Calculated properties

crystal; space group; theory; result
Zn2AuLa8; C2/m, No. 12; r2SCAN+D3(BJ); unit-cell volume (22 atoms) 669.5 Å³
Zn8Se3Te5; P3m1, No. 156; SevenNet-0 (machine-learned potential); "unit-cell volume 437.5 Å³; number of formula units Z 1"
CuLaCa; I4mm, No. 107; r2SCAN+rVV10; "unit-cell volume 172.4 Å³; number of atoms in the cell 6"
NaIn; Pm-3m; PBE+D3(BJ); "volume of the conventional unit cell 50.88 Å³; number of atoms in the cell 2"
Ba2Ag4Au3In; P-4m2; r2SCAN meta-GGA; "unit cell volume 247.8 Å³; number of formula units Z 1; volume per atom 24.78 Å³"
MgCN2; P63/mmc, No. 194; DFT (PBEsol); conventional cell volume (Z = 2) 86.82 Å³
WZ AlAs; -; AM05; "cell volume V 93.32 Å³; number of formula units Z 2"
AgPtCu; P3m1; DFT (PBEsol); volume of the conventional unit cell (3 atoms) 43.08 Å³